cubic La₂Y₂Pt₃ (I2₁3) by r2SCAN meta-GGA → formation energy -1.13 eV per atom
monoclinic Li₄BeH₆ (Cc) by r2SCAN meta-GGA → volume 9.0 Å³ per atom
CuZn(110) on SnO2-ended BaSnO3(001) (cubic perovskite structure) by r2SCAN+rVV10 → spacing 2.00 Å
UCu2Ge2 (I4/mmm) by r2SCAN meta-GGA → magnetic moment 0.00 μB per atom; vs measured: saturation moment per atom 0.176 μB
orthorhombic Zr₃Pd (Cmcm) by r2SCAN meta-GGA (remark: metallic, and in good metals electrons carry most of the heat) → bulk over shear modulus 3.46, longitudinal sound speed 4.48 km/s, transverse sound speed 2.04 km/s, mean sound speed 2.30 km/s, Debye temperature 248 K, minimum lattice thermal conductivity 0.62 W/(m K)
SrRuCuGe2 (I-4m2) by r2SCAN meta-GGA → resistivity times mean free path along worst axis 24.1 ×10⁻¹⁶ Ω m²
TiV5Ru6 (Immm) by r2SCAN meta-GGA → site moments (Ti) 0.04 μB
trigonal AgScS₂ (P-3m1) by HSE06 with spin–orbit coupling → undoped conductivity over relaxation time (a, 900 K) 8.7e-05 ×10¹⁸ per Ω m s, undoped conductivity over relaxation time (c, 900 K) 7.2e-05 ×10¹⁸ per Ω m s
monoclinic Tl₃Sr₂PaO₆ (C2/m) by r2SCAN meta-GGA → field gradient Vzz (Sr) 7.37 ×10²¹ V/m², field gradient's asymmetry (Sr) 0.42, quadrupole coupling size (Sr) 54.4 MHz, highest NQR line (Sr) 8.93 MHz, field gradient Vzz (Pa) 28.9 ×10²¹ V/m², field gradient's asymmetry (Pa) 0.47
Rb3Ce2CdS6 (C2/m) by r2SCAN+rVV10 → formation energy -1.74 eV per atom
Mg2SbO2(AsO4) (Cmcm) by r2SCAN meta-GGA → nearest neighbours (As–O) 1.66 Å, nearest neighbours (Mg–O) 1.92 Å, nearest neighbours (Sb–O) 2.11 Å
CaBiIrO6 (P-31c) by r2SCAN meta-GGA → electrons per atom (filled shells, O 2p) 4.9, band centre from the Fermi level (filled shells, O 2p) -3.05 eV
tetragonal HoZrSb (I4/mmm) by r2SCAN+rVV10 → net moment without 4f moments 0.18 μB per formula unit, magnetisation without 4f moments 0.029 T, spin polarisation at Fermi level percent without 4f moments -8
ZrNiPt6 (C2/m) by r2SCAN meta-GGA → formation energy -0.53 eV per atom
Ti4IrNiAl6 (Imm2) by HSE06 hybrid DFT → density of states within about 0.4 eV of the Fermi level 0.477 states/eV per atom
cubic WNi₄Al (F-43m), on the lattice of WMn4Al by MACE-MPA-0 (machine-learned potential) → longitudinal speed of sound in a polycrystal 5.262 km/s, transverse speed of sound in a polycrystal 2.627 km/s, elastic Debye temperature 380.5 K